Calculated properties

MACE-MPA-0 (machine-learned potential) predicts that Rb3NiH6 [Fm-3m] has a unit cell volume (40 atoms) of 667.4 Å³. DFT-PBE predicts that half-Heusler TiIrAs has a unit cell volume of 209.5 Å³ and a number of formula units Z of 4. DFT-PBEsol predicts that CaNi4O8 [R-3m] has a unit cell volume (hexagonal axes, 39 atoms) of 456.8 Å³. DFT-r2SCAN gives WOsIr2 [Pmmn] a unit cell volume (8 atoms) of 115.4 Å³ and a volume per atom of 14.43 Å³. DFT-r2SCAN gives RbAlP [P63/mmc] a unit cell volume (Z = 4) of 376.6 Å³. DFT-r2SCAN gives La15Pt44B16 [I4mm] a unit cell volume (Z = 2) of 2512 Å³. CHGNet 0.3.0 (machine-learned potential) gives orthorhombic ZnGeN2 [Pna21] a unit cell volume of 186.9 Å³, a number of formula units Z of 4 and a volume per atom of 11.68 Å³. optPBE-vdW gives In4AlGa5As8Bi2 [C2] a unit cell volume of 1130 Å³ and a number of formula units Z of 2. DFT-r2SCAN gives LaRh2PdB [P4/mmm] a unit cell volume of 78.83 Å³ and a number of atoms in the cell of 5. DFT-r2SCAN predicts that Heusler Ni2CuSn has a unit cell volume of 207.1 Å³, a number of atoms in the cell of 16 and a volume per atom of 12.94 Å³. DFT-r2SCAN gives NiPd3Cu4 [Im-3m] a unit cell volume of 204.8 Å³ and a number of atoms in the cell of 16. MACE-MPA-0 (machine-learned potential) predicts that Mg3ZnNi2In3 [P-62m] has a unit cell volume of 163.1 Å³ and a number of formula units Z of 1. DFT-HSE06 predicts that Zr2TaNb5S12 [P1] has a unit cell volume of 424.4 Å³ and a number of atoms in the cell of 20. DFT (LDA) gives Cu3AsS4 [I-42m] a unit cell volume of 279.2 Å³ and a number of formula units Z of 2. DFT-PBE gives LiBeSb [P63/mmc] a unit cell volume of 117.7 Å³ and a number of atoms in the cell of 6. DFT-r2SCAN predicts that LiInS2 [Cmmm] has a unit cell volume of 384.0 Å³ and a number of formula units Z of 4. HISS gives SrCaAu2Ga2 [P-3m1] a unit cell volume of 139.9 Å³ and a number of atoms in the cell of 6. MACE-MPA-0 (machine-learned potential) gives GdAlO3 [R-3c] a unit cell volume (hexagonal axes) of 315.9 Å³ and a number of formula units Z of 6. r2SCAN+U predicts that K2VBr4F2 [I4/mmm] has a unit cell volume of 489.2 Å³, a number of formula units Z of 2 and a volume per atom of 27.18 Å³. BEEF-vdW gives Lu2ScOsC4 [Immm] a unit cell volume of 202.2 Å³, a number of atoms in the cell of 16 and a volume per atom of 12.64 Å³. DFT-r2SCAN gives MgLaY [Cmcm] a unit cell volume of 376.1 Å³ and a number of atoms in the cell of 12. DFT-r2SCAN gives BaPH [R3m] a unit cell volume (hexagonal axes, Z = 3) of 223.4 Å³ and a volume per atom of 24.82 Å³. DFT-r2SCAN gives CsKNiAs2 [Cmcm] a unit cell volume of 604.4 Å³, a number of formula units Z of 4 and a volume per atom of 30.22 Å³. DFT-r2SCAN predicts that cubic perovskite LaAlO3 has a unit cell volume of 54.30 Å³ and a number of atoms in the cell of 5.